Computed values

We ran r²SCAN+U and HSE06 on NbVF<sub>6</sub> [#2] and found that its high-frequency dielectric constant ε<sub>∞</sub> is 2.87, its ionic permittivity is 2.57, its refractive index is 1.69, its refractive index anisotropy (Δn) is 0.062, its R (below E<sub>g</sub>) is 0.066 and its high-frequency polarizability α<sub>∞</sub> is 10.6 Å³ per formula unit.
When CaV2O4 [P21/m] is calculated with r²SCAN+U and HSE06, the high-frequency dielectric constant ε<sub>∞</sub> is 4.17, the ionic permittivity is 7.57, the refractive index is 2.04, the refractive index anisotropy (Δn) is 0.342, the R (below E<sub>g</sub>) is 0.117 and the high-frequency polarizability α<sub>∞</sub> is 10.3 Å³ per formula unit.
We ran r²SCAN and HSE06 on Ba2SrRhO6 [Fm-3m] (remark: has imaginary modes) and found that its high-frequency dielectric constant ε<sub>∞</sub> is 5.38, its refractive index is 2.32, its refractive index anisotropy (Δn) is 0.000, its R (below E<sub>g</sub>) is 0.158, its high-frequency polarizability α<sub>∞</sub> is 22.1 Å³ per formula unit and its frequency of the highest polar LO mode is 723 cm^-1.
When K<sub>3</sub>NaRe<sub>2</sub>O<sub>9</sub> [#194] is calculated with DFT-r2SCAN (remark: has imaginary modes), the high-frequency dielectric constant ε<sub>∞</sub> is 3.03, the refractive index is 1.74, the refractive index anisotropy (Δn) is 0.062, the R (below E<sub>g</sub>) is 0.073, the high-frequency polarizability α<sub>∞</sub> is 21.5 Å³ per formula unit and the frequency of the highest polar LO mode is 936 cm^-1.